Simulation summary

| compound | space group | functional | E_form [eV per atom] | measured |
|---|---|---|---|---|
| Ir4Si3As2Te3 | Pc | r²SCAN+rVV10 | -0.53 | - |
| half-Heusler TiIrAs | - | HSE06 | -1.08 | - |
| Cu3SbTe4 | Pmn21 | r²SCAN+rVV10 | -0.05 | - |
| EuGe2-type barium disilicide | - | SevenNet-l3i5 (machine-learned potential) | -0.36 | BaSi2 (Pnma): formation enthalpy = -36.6 kcal/mol, or -0.529 eV/atom (298 K) |
| Cu2InGaSe4 | I-42m | PBEsol | -0.43 | - |
| GaBiSe2 | R-3m | PBEsol | -0.35 | - |
| K5BrI4 | I4/mmm | r²SCAN | -1.87 | - |
| antifluorite potassium oxide | - | r²SCAN+rVV10 | -1.22 | formation enthalpy = -361.5 kJ/mol (298 K) |
| GaInPAs | Pmm2 | PBEsol | -0.25 | - |
| Rb2NaP | P6_3/mmc | PET-OMAD-S (machine-learned potential) | -0.23 | - |
| Cu3AsSeS3 | Cm | r²SCAN | -0.26 | - |
| CdHgZn2S4 | Amm2 | r²SCAN | -0.74 | - |
| TiTaRu2 | Cmcm | HSE06 | -0.75 | - |
| CrMn3As4 | P2/m | r²SCAN | -0.44 | - |
| Mg3Zn4S5Se2 | R3m | PBEsol | -0.99 | - |
| Eu2Sc2Sn2O | I4/mmm | r²SCAN | -1.55 | - |